Calculated properties

Crystal; Space group; Theory; Color coordinate L*; CIE a*; CIELAB b*; C*ab
orthorhombic ZnIr2RhMg2Y3; #38; r2SCAN; 79; 1; -2; 2
tetragonal SnPt5Mn; #123; r2SCAN; 83; -1; -1; 1
hexagonal Bi2VSc6; #189; r2SCAN; 73; 2; 5; 6
orthorhombic NiTbGe2; #63; r2SCAN; 74; 2; 0.00; 2
hexagonal AuBaGe; #194; r2SCAN; 80; -10; 15; 18
tetragonal PdMoHf6; #139; r2SCAN; 78; 1; 1; 1
V6CoPd; Pm-3; r2SCAN; 86; 1; 7; 7
orthorhombic Sc2Y; #63; r2SCAN; 79; 1; -3; 3
orthorhombic Pd4LaGe; #65; r2SCAN; 79; 2; 7; 7
orthorhombic Ag2TeO4; #55; r2SCAN; 46; 4; 0.00; 4
La2CoP; Amm2; r2SCAN; 73; 0.00; 5; 5
TaV5Ir2; P-4m2; r2SCAN; 85; -1; 3; 3
tetragonal Ga2Pd2Mg; #127; r2SCAN; 82; -2; 7; 7
Ti2MoGe; P4/mmm; r2SCAN; 79; 2; -1; 2
orthorhombic RhZrY; #59; r2SCAN; 76; 6; 1; 6
Mg2Pt3In; P-3m1; r2SCAN; 80; 6; 1; 6
cubic Rh4YBa; #216; r2SCAN; 80; 9; 8; 12
La2MnAl3; R-3m; r2SCAN; 82; 1; 1; 1
orthorhombic In2RuY3; #65; r2SCAN; 76; 2; -3; 3
tetragonal IrTbSi3; #107; r2SCAN; 78; 2; 0.00; 2
orthorhombic Ga4Cu4Sc3; #71; r2SCAN; 78; 0.00; 3; 3
monoclinic Ga3Ag4Mg; #12; r2SCAN; 91; 0.00; 0.00; 0.00
orthorhombic Al3Ir2NiZr2Sc; #38; r2SCAN; 79; -5; 3; 6
ZrTiAs; I4/mmm; r2SCAN; 76; 1; 1; 1